Calculated properties

hexagonal PdCo2IrGe2 (P-6m2, #187) by LDA (remark: another spin order may be lower) -> net moment per formula unit 1.66 μB